Calculated properties

Crystal  Symmetry  Method  Remark  Result  lab value
rock-salt HfC  Fm-3m  r2SCAN  -  density 12.66 g/cm^3; energy relative to competing phases -80 meV atom⁻¹; E_coh per atom 8.12 eV per atom; density of states at the Fermi level 0.11 per eV per atom  density 12.67 g/cm³ (fcc), cohesive energy 1510 kJ/mol (B1)
In2PBi  I-42d  r2SCAN  -  density 6.204 g/cm^3; mean distance to the closest neighbouring atom 2.664 Å; length of lattice vector a 6.342 Å; lattice parameter c 12.50 Å; mean P–neighbor distance (4 nearest neighbors) 2.586 Å  -
CsLuSc4Zr2N8  R-3m  r2SCAN  -  density 6.15 g/cm^3; energy relative to competing phases 34 meV atom⁻¹; E_coh per atom 6.28 eV per atom  -
amorphous Hf49Al29Zr22 oxynitride with 13% N  -  r2SCAN+rVV10  a learned potential made the glass  density 7.226 g/cm^3; E 152.010 GPa; mean coordination of the cations 5.789; average bond length 2.054 Å; energy of formation ΔEf -3.287 eV per atom  -
Ca2As  I4/mmm  r2SCAN+rVV10  -  density 3.19 g/cm^3; energy relative to competing phases 47 meV atom⁻¹; E_coh per atom 3.63 eV per atom  -
Sr2Pt3SnGe4  P-4m2  r2SCAN  -  density 9.37 g/cm^3  -
cinnabar (HgS)  P3221  r2SCAN+rVV10  -  density 8.11 g/cm^3; energy relative to competing phases -158 meV atom⁻¹; E_coh per atom 2.15 eV per atom  density 8.09 g/cm³ (red, 298 K); HgS (phase not stated): cohesive energy 391 kJ/mol (heats of formation)
MgCdTe2  P-4m2  r2SCAN+rVV10  -  density 4.79 g/cm^3; energy relative to competing phases 3 meV atom⁻¹; E_coh per atom 2.81 eV per atom  -